DFT results

Formula & Symmetry & Theory & Result \\
\hline
trigonal Ag$_2$Sc$_2$HfS$_6$ & P$\bar{3}$1m & r2SCAN meta-GGA & V$_{zz}$(Hf) -1.59 ×10²¹ V/m²; (V$_{xx}$ − V$_{yy}$)/V$_{zz}$ at the Hf site 0.01; absolute value of eQV_zz/h at the hafnium nucleus 129 MHz; maximum hafnium nuclear quadrupole resonance (NQR) frequency 27.7 MHz; V$_{zz}$(S) -3.19 ×10²¹ V/m²; (V$_{xx}$ − V$_{yy}$)/V$_{zz}$ at the S site 0.40 \\
monoclinic Sc$_2$Ag$_8$Zn & C2/m & r2SCAN meta-GGA & V$_{zz}$(Sc) 0.39 ×10²¹ V/m²; (V$_{xx}$ − V$_{yy}$)/V$_{zz}$ at the Sc site 0.41; absolute value of eQV_zz/h at the scandium nucleus 2.08 MHz; maximum scandium nuclear quadrupole resonance (NQR) frequency 0.438 MHz; V$_{zz}$(Zn) -2.58 ×10²¹ V/m²; (V$_{xx}$ − V$_{yy}$)/V$_{zz}$ at the Zn site 0.44 \\